rhombohedral Au$_2$SnSr (No. 166) was studied in SevenNet-0 (machine-learned potential), where its conventional cell volume (hexagonal axes) equals 314.4 Å³ and its number of atoms in the cell equals 12. InScN2 (P4/mmm) was studied in PBEsol, where its conventional cell volume equals 47.70 Å³ and its number of atoms in the cell equals 4. Within r²SCAN, monoclinic Li$_2$Na$_2$NbO$_4$ (No. 13) is found to have a conventional cell volume (Z = 4) of 434.9 Å³. Within BLYP, tetragonal Hg$_3$SeTe$_2$ (No. 119) is found to have a conventional cell volume of 454.6 Å³ and a number of formula units Z of 2. SrZrFe4 (F-43m) was studied in MACE-MPA-0 (machine-learned potential), where its conventional cell volume equals 391.2 Å³ and its number of formula units Z equals 4. Within PBEsol, tetragonal Cd$_2$SSe (No. 122) is found to have a conventional cell volume of 423.6 Å³ and a number of atoms in the cell of 16. Within r²SCAN, tetragonal Pt$_2$Si$_2$Tm (No. 139) is found to have a conventional cell volume (Z = 2) of 167.9 Å³. cubic Cu$_6$O$_8$Zn (No. 225) was studied in PBEsol, where its conventional cell volume equals 730.6 Å³, its number of atoms in the cell equals 60 and its volume per atom equals 12.18 Å³. Within r²SCAN, tetragonal GaRh$_4$TiZn$_2$ (No. 123) is found to have a conventional cell volume (Z = 1) of 108.5 Å³. tetragonal Cl$_4$LiY (No. 88) was studied in r2SCAN+D4, where its conventional cell volume (24 atoms) equals 535.7 Å³ and its volume per atom equals 22.32 Å³. 3C-CSi was studied in CAM-B3LYP, where its conventional cell volume (Z = 4) equals 82.16 Å³ and its volume per atom equals 10.27 Å³. Within vdW-DF-cx, trigonal LiNaNbSe$_2$ (No. 156) is found to have a conventional cell volume (Z = 1) of 110.6 Å³ and a volume per atom of 22.13 Å³. Within r2SCAN+rVV10, orthorhombic B$_4$O$_{12}$Si$_3$ (No. 43) is found to have a conventional cell volume of 1936 Å³ and a number of atoms in the cell of 152. Within r²SCAN, rhombohedral As$_6$O$_{12}$W (No. 148) is found to have a conventional cell volume (hexagonal axes) of 871.5 Å³ and a number of atoms in the cell of 57. Within PBEsol, tetragonal Co$_8$CuNiTi$_2$ (No. 115) is found to have a conventional cell volume (12 atoms) of 137.2 Å³. Y4BiMgSe4 (I4/m) was studied in r2SCAN+rVV10, where its conventional cell volume equals 494.0 Å³ and its number of formula units Z equals 2. Within SCAN+rVV10, trigonal Hf$_2$SSe$_2$Te (No. 156) is found to have a conventional cell volume of 153.5 Å³ and a number of formula units Z of 1. tetragonal MoO$_5$V (No. 85) was studied in r2SCAN+U, where its conventional cell volume equals 183.8 Å³ and its number of formula units Z equals 2. Ti3P-type Nb$_3$Si (No. 86) was studied in r²SCAN, where its conventional cell volume (Z = 8) equals 544.6 Å³. Ga2Te2Se (Imm2) was studied in HSE06+D3, where its conventional cell volume equals 279.1 Å³ and its number of atoms in the cell equals 10. orthorhombic Al$_3$GaLa (No. 42) was studied in HISS, where its conventional cell volume (20 atoms) equals 412.1 Å³. orthorhombic Li$_5$Ni$_7$ (No. 25) was studied in r²SCAN, where its conventional cell volume (12 atoms) equals 137.5 Å³. Within r²SCAN, rhombohedral GeSe$_3$Zn (No. 148) is found to have a conventional cell volume (hexagonal axes, Z = 6) of 701.1 Å³ and a volume per atom of 23.37 Å³. Within r²SCAN, orthorhombic Cu$_4$InLa (No. 65) is found to have a conventional cell volume of 209.1 Å³, a number of atoms in the cell of 12 and a volume per atom of 17.43 Å³. 2H-WSe2 (P63/mmc) was studied in r²SCAN, where its conventional cell volume equals 131.1 Å³, its number of atoms in the cell equals 6 and its volume per atom equals 21.85 Å³. tetragonal AlGa$_2$InP$_4$ (No. 82) was studied in HSE06, where its conventional cell volume (16 atoms) equals 345.5 Å³. Within PBEsol, orthorhombic Ni$_4$Pt$_8$TaV$_3$ (No. 23) is found to have a conventional cell volume (32 atoms) of 434.2 Å³. orthorhombic CsF$_6$Fe$_2$ (No. 74) was studied in r2SCAN+rVV10, where its conventional cell volume equals 565.2 Å³, its number of formula units Z equals 4 and its volume per atom equals 15.70 Å³. rocksalt MnO was studied in r²SCAN, where its conventional cell volume equals 86.00 Å³ and its number of atoms in the cell equals 8. Within r2SCAN+rVV10, SnGe2S3 (P21/m) is found to have a conventional cell volume of 533.0 Å³ and a number of atoms in the cell of 24. Within SevenNet-0 (machine-learned potential), CdCoSn2O6 (R3) is found to have a conventional cell volume (hexagonal axes, Z = 3) of 378.6 Å³ and a volume per atom of 12.62 Å³. monoclinic Al$_2$B$_4$Mo$_3$Ni (No. 8) was studied in PBEsol, where its conventional cell volume equals 213.8 Å³ and its number of atoms in the cell equals 20.